Simulation summary

triclinic C9H6S2 (P-1, triclinic)
functional: HSE
computed lowest direct bandgap: 2.48 eV
computed SOC-corrected band gap: 2.48 eV

rhombohedral KCr(CO3)2 (R-3, rhombohedral)
functional: HSE
computed lowest direct bandgap: 4.81 eV

monoclinic La2CuFeO6 (P2_1/c, monoclinic)
functional: HSE
computed lowest direct bandgap: 1.91 eV
volumetric mass density: 6.96 g/cc
E_hull (compound itself excluded from the hull): 24 meV per atom

orthorhombic Pb2HfO4 (Pbam, orthorhombic)
functional: B3LYP
computed lowest direct bandgap: 3.32 eV
computed SOC-corrected band gap: 3.21 eV
volumetric mass density: 8.61 g/cc
E_hull (compound itself excluded from the hull): 92 meV per atom

stannite Cu2ZnGeS4 (I-42m)
functional: HSE
computed lowest direct bandgap: 1.63 eV
computed SOC-corrected band gap: 1.62 eV
measured: band gap = 2.25 eV (stannite, 300 K, direct)

orthorhombic Rb2K2O(NO2)2 (Immm, orthorhombic)
functional: r²SCAN
computed lowest direct bandgap: 0.33 eV

tetragonal Zr2Ni2AlSb (I-42d, tetragonal)
functional: r²SCAN
computed lowest direct bandgap: 0.71 eV
computed SOC-corrected band gap: 0.68 eV

monoclinic Na2Zn3(SeO3)4·2H2O (C2/c, monoclinic)
functional: HSE
computed lowest direct bandgap: 5.71 eV
computed SOC-corrected band gap: 5.52 eV

triclinic NiReF6 (P-1, triclinic)
functional: HSE
computed lowest direct bandgap: 4.04 eV

NaV(SO4)F2 (P21/c)
functional: r²SCAN+U
computed lowest direct bandgap: 1.39 eV

orthorhombic SiSe (Pmna, orthorhombic)
functional: HSE
computed lowest direct bandgap: 1.13 eV

monoclinic Na3Sc2IrO6 (C2/m, monoclinic)
functional: HSE
computed lowest direct bandgap: 4.26 eV
computed SOC-corrected band gap: 3.95 eV
computed minimum vertical band gap in the presence of SOC: 4.03 eV